We ran PBEsol on Sn4AsIBr4 [Cm] and found that its unit cell volume (Z = 2) is 660.7 Å³. We ran MEAM (force field) on MnCoNi6 [Pmm2] and found that its unit cell volume (8 atoms) is 89.37 Å³. We ran r2SCAN+SOC on Sc3Bi2Se [Immm] and found that its volume of the unit cell is 297.2 Å³, its number of formula units Z is 2 and its volume per atom is 24.77 Å³. We ran PBEsol on Ta3Ti2W [Cmmm] and found that its unit-cell volume (Z = 2) is 202.4 Å³. When Heusler Ni2TaAl is calculated with r2SCANh, the unit cell volume (Z = 4) is 207.5 Å³. We ran HSE06 on Li2NiP4O12 [P-1] and found that its unit cell volume is 251.8 Å³ and its number of atoms in the cell is 19. When RbBiIn2I6 [R3] is calculated with HSE06, the unit-cell volume (hexagonal axes, Z = 3) is 1507 Å³. We ran r2SCAN on Li4ZnN2 [R-3m] and found that its conventional cell volume (hexagonal axes) is 214.5 Å³ and its number of atoms in the cell is 21. We ran r2SCAN on CaPtSi [P2_1/c] and found that its cell volume V (12 atoms) is 238.6 Å³. We ran SevenNet-0 (machine-learned potential) on La2PtSnO6 [R-3] and found that its cell volume V (hexagonal axes) is 418.2 Å³ and its number of formula units Z is 3. We ran PBEsol on BaSr2Ru3O9 [P4/mmm] and found that its unit cell volume (15 atoms) is 183.1 Å³ and its volume per atom is 12.20 Å³. We ran PBE on NiCuAl [P3m1] and found that its unit cell volume (3 atoms) is 37.78 Å³ and its volume per atom is 12.59 Å³. We ran r2SCAN+rVV10 on WAlO4 [C2/m] and found that its cell volume (24 atoms) is 236.1 Å³ and its volume per atom is 9.839 Å³. When InP4N7 [Pmn21] is calculated with r2SCAN, the volume of the conventional unit cell (Z = 2) is 284.6 Å³. We ran r2SCAN on Cd2Ge2Sb3N [C2] and found that its unit cell volume is 411.8 Å³ and its number of atoms in the cell is 16. When LaCuSb [P-6m2] is calculated with rev-vdW-DF2, the unit cell volume is 73.68 Å³ and the number of atoms in the cell is 3. We ran r2SCAN+U on kagome-staircase nickel orthovanadate and found that its unit cell volume is 555.9 Å³ and its number of atoms in the cell is 52. When Y2AuO2 [I4/mmm] is calculated with HSE06, the volume of the unit cell is 178.7 Å³ and the number of atoms in the cell is 10. We ran MACE-MPA-0 (machine-learned potential) on GeWO5 [I4mm] and found that its volume of the unit cell (Z = 2) is 233.9 Å³. We ran r2SCAN on CaY2Pt [Cmcm] and found that its cell volume (Z = 4) is 458.6 Å³ and its volume per atom is 28.66 Å³. We ran MS0 on KLiNb2O6 [Amm2] and found that its conventional cell volume (20 atoms) is 256.3 Å³. When NaBi3 [P6_3/mmc] is calculated with PBEsol, the unit cell volume (8 atoms) is 234.1 Å³ and the volume per atom is 29.26 Å³. When Ba2SrTi2O7 [I4mm] is calculated with r2SCAN, the unit cell volume is 331.4 Å³, the number of atoms in the cell is 24 and the volume per atom is 13.81 Å³. When ScSnTe [P4/nmm] is calculated with r2SCAN, the conventional cell volume is 151.7 Å³ and the number of atoms in the cell is 6.